Compound & Symmetry & Case & Theory & Remark & ΔH$_{f}$ (E$_{F}$ = E$_{VBM}$ + E$_{g}$/2) [eV] \\
\hline
LaCOB & Cm, no. 8 & F$_{\mathrm{O}}$ center, 2a site (0.17, 0, 0.08), most favorable growth conditions for the defect & r2SCAN with HSE06 band edges & - & -0.19 \\
2H-tungsten telluride & - & N$_{\mathrm{Te}}$ center, growth conditions most conducive to defect formation & r2SCAN+rVV10 with HSE06 band edges & - & 1.40 \\
Ag5 Ba2 La1 S6 & C2/m, no. 12 & F$_{\mathrm{S}}$ center, 4i site at (0.41, 0, 0.26), under the growth conditions most favorable for the defect & r2SCAN with HSE06 band edges & - & 1.48 \\
Hf2 Pt4 Sb4 Zr1 & I-42m, no. 121 & V$_{\mathrm{Sb}}$ center, 4e position (0, 0, 0.27), grown under conditions most conducive to this defect & r2SCAN with HSE06 band edges & - & 3.60 \\
BaAgAs & P63/mmc & O on As's site, in the growth that favours it most & r2SCAN+rVV10 with HSE06 band edges & - & 3.17 \\
Cl2 Si1 Tb2 & P-3m1, no. 164 & P$_{\mathrm{Si}}$ center, growth conditions most conducive to defect formation & r2SCAN+rVV10 with HSE06 band edges & Its formation energy is below zero at every Fermi level, so either the crystal takes up this defect in bulk, or a competing phase that would limit it isn't listed & -0.27 \\
orthorhombic BeSiN2 & Pna21 & Al on Be's site, in the growth that favours it most & r2SCAN with HSE06 band edges & further charges may be stable & 0.37 \\
ordered CdTe$_{0.5}$Se$_{0.25}$S$_{0.25}$ & I-42m, no. 121 & V$_{\mathrm{Cd}}$ center, growth conditions most conducive to defect formation & r2SCAN+rVV10 with HSE06 band edges & further charges may be stable & 1.74 \\
ordered Hg$_{0.25}$Cd$_{0.75}$Cl$_{2}$ & R-3m, no. 166 & V$_{\mathrm{Cl}}$ center, 18h site at (0.16, 0.84, 0.58), in equilibrium with the host's decomposition products & r2SCAN+rVV10 with HSE06 band edges & - & 1.08 \\
β-yttrium(III) borohydride & - & Ge$_{\mathrm{B}}$ center, chemical potential limit: equilibrium with host decomposition phases & r2SCAN with HSE06 band edges & - & 1.85 \\
As1 Mg1 P1 Sn1 & I2$_{1}$2$_{1}$2$_{1}$, no. 24 & Sb$_{\mathrm{Sn}}$ center, growth conditions most conducive to defect formation & r2SCAN+rVV10 with HSE06 band edges & - & 0.98 \\
CuP10 & P-1 & S on P's site, site 2i at 0.25 0.91 0.55, in the growth that favours it most & r2SCAN+rVV10 with HSE06 band edges & - & 0.84 \\
C$_{17}$H$_{17}$O$_{5}$P & P2$_{1}$, no. 4 & V$_{\mathrm{O}}$ center, 2a site (-0.01, 0.3, 0.86), in equilibrium with the host's decomposition products & r2SCAN+rVV10 with HSE06 band edges & Its formation energy is below zero at every Fermi level, so either the crystal takes up this defect in bulk, or a competing phase that would limit it isn't listed & -0.26 \\
Be1 Te2 Zn1 & Pmn2$_{1}$, no. 31 & Li$_{\mathrm{Be}}$ center, growth conditions most conducive to defect formation & r2SCAN+rVV10 with HSE06 band edges & - & -0.25 \\
RbYS2 & R-3m & Cr on Y's site, in the growth that favours it most & r2SCAN+rVV10 with HSE06 band edges & further charges may be stable & 0.77 \\
antiperovskite Mg$_{3}$BiN & - & Tm$_{\mathrm{Mg}}$ center, growth conditions most conducive to defect formation & r2SCAN with HSE06 band edges & - & 0.37 \\
wurtzite magnesium telluride & - & Ni$_{\mathrm{Mg}}$ center, growth conditions most conducive to defect formation & r2SCAN+rVV10 with HSE06 band edges & - & 1.05 \\
kesterite-type copper magnesium tin selenide & - & Cr$_{\mathrm{Sn}}$ center, growth conditions most conducive to defect formation & r2SCAN with HSE06 band edges & further charges may be stable & 1.03 \\
ordered BeTe$_{0.6}$Se$_{0.4}$ & I-4m2, no. 119 & Se$_{\mathrm{i}}$ center, growth conditions most conducive to defect formation & r2SCAN with HSE06 band edges & - & 3.52 \\
rhombohedral LaGaO3 & R-3c & Ga vacancy, in the growth that favours it most & r2SCAN with HSE06 band edges & further charges may be stable & 0.83 \\
dibarium silicide & Pnma, no. 62 & V$_{\mathrm{Ba}}$ center, 4c site at fractional coordinates (0.02, 0.25, 0.17), growth optimized for forming this defect & r2SCAN with HSE06 band edges & further charges may be stable & 1.65 \\
Ag2 S1 Sn1 Te2 & Cmc2$_{1}$, no. 36 & F$_{\mathrm{Te}}$ center, growth conditions most conducive to defect formation & r2SCAN+rVV10 with HSE06 band edges & - & 1.10 \\
SrLaAsSe & R3m & O on As's site, in the growth that favours it most & r2SCAN+rVV10 with HSE06 band edges & - & 0.13 \\
2H-molybdenum(IV) sulfide & P6$_{3}$/mmc, no. 194 & As$_{\mathrm{S}}$ center, growth conditions most conducive to defect formation & r2SCAN+rVV10 with HSE06 band edges & - & 0.32 \\
C2H5NaO6P2Zn & P21/c & N on O's site, site 4e at 0.38 0.54 0.08, in equilibrium with the phases into which the crystal would decompose & r2SCAN+rVV10 with HSE06 band edges & - & 2.09 \\
tellurium(IV) oxide & C2/c, no. 15 & H$_{\mathrm{i}}$ center, growth conditions most conducive to defect formation & r2SCAN+rVV10 with HSE06 band edges & - & 0.83 \\
Ba1 Sb2 Se4 & P2$_{1}$/c, no. 14 & V$_{\mathrm{Se}}$ center, 4e position (0.23, 0.16, 0.57), grown under conditions most conducive to this defect & r2SCAN+rVV10 with HSE06 band edges & further charges may be stable & 0.93 \\
Ba3 N2 O1 Zn1 & P4/mmm, no. 123 & V$_{\mathrm{Ba}}$ center, 1a site (0, 0, 0), most favorable growth conditions for the defect & r2SCAN with HSE06 band edges & - & 2.71 \\
Ba2 In1 Sb1 Se5 & Cmc2$_{1}$, no. 36 & V$_{\mathrm{Sb}}$ center, growth conditions most conducive to defect formation & r2SCAN+rVV10 with HSE06 band edges & By its imaginary polar vibration the perfect crystal would distort at 0 K, and these numbers are for the undistorted form & 0.31 \\
ordered Mg$_{0.5}$Zn$_{0.5}$SnAs$_{2}$ & I-4, no. 82 & Zn$_{\mathrm{Mg}}$ center, growth conditions most conducive to defect formation & r2SCAN+rVV10 with HSE06 band edges & - & 0.00 \\
Cu2 Mg1 Se4 Si1 & Pmn2$_{1}$, no. 31 & Zn$_{\mathrm{Cu}}$ center, growth conditions most conducive to defect formation & r2SCAN with HSE06 band edges & further charges may be stable & 0.86 \\
Ba1 Bi2 O6 & P-31m, no. 162 & H$_{\mathrm{i}}$ center, chemical potential limit: equilibrium with host decomposition phases & r2SCAN with HSE06 band edges & further charges may be stable & -0.42 \\